Calculated properties

Crystal, Symmetry, Method, Result
Ta3VMo, C2/m, DFT-r2SCAN, mean Bader charge (Ta) 0.13 e; mean Bader charge (V) 0.40 e; mean Bader charge (Mo) -0.81 e
hexagonal Ba3Pd2Ga4 intermetallic, "P-6m2, hexagonal", DFT-r2SCAN, states at the Fermi level per eV per atom of its element (Ba 5d) 0.63; states at the Fermi level per eV per atom of its element (Pd 4d) 0.23; states at the Fermi level per eV per atom of its element (Ga 4s) 0.021; states at the Fermi level per eV per atom of its element (Ga 4p) 0.67
trigonal AgO8P2Sb, "P-3, trigonal", DFT-r2SCAN, shear modulus 27.2 GPa; Young's modulus 66.6 GPa; Poisson ratio 0.22; density 4.60 g/cm³; hydrostatic bulk modulus 34.3 GPa; universal anisotropy index 4.0
tetragonal Ag2AsNaO4, "I-42m, tetragonal", DFT-r2SCAN, "electrons per atom (filled shells, O 2p) 5.1; band centre from the valence band top (filled shells, O 2p) -3.21 eV"
Pd6AuZn3, P21/m, DFT-r2SCAN, volume 14.6 Å³ per atom
Fm-3m Be2C(111) on F-43m GaAs(111)B, -, r²SCAN+rVV10, work of separation 0.778 J/m²; shortest distance across 2.05 Å; interface dipole -0.820 eV
Mg2CuZn2, Pmmn, DFT-r2SCAN, states at the Fermi level 0.27 per eV per atom
orthorhombic Ca4Cu3Al intermetallic, "Pmm2, orthorhombic", DFT-r2SCAN, shear modulus 16.5 GPa; Young's modulus 43.2 GPa; Poisson ratio 0.31; density 3.15 g/cm³; hydrostatic bulk modulus 37.2 GPa; universal anisotropy index 1.3
rhombohedral Mg2RhCu2 intermetallic, "R-3m, rhombohedral", DFT-r2SCAN, absorption of a small sphere in water (400 to 700 nm) 24 μm²/μm³; absorption of a small sphere in water (700 to 1350 nm) 4.8 μm²/μm³
CaI2 on Bi2Te2S, -, r²SCAN+rVV10, binding energy 9.79 meV/Å²; spacing 3.81 Å; interface dipole -0.0774 eV
Y5InSn2, I4/mcm, DFT-r2SCAN, mean Bader basin volume (Y) 20.3 Å³; mean Bader basin volume (In) 48.7 Å³; mean Bader basin volume (Sn) 39.4 Å³
tetragonal dibarium ferrite, "P4/mmm, tetragonal", r²SCAN+U, shear modulus 58.9 GPa; Young's modulus 153 GPa; Poisson ratio 0.30; density 6.00 g/cm³; hydrostatic bulk modulus 125 GPa; universal anisotropy index 1.8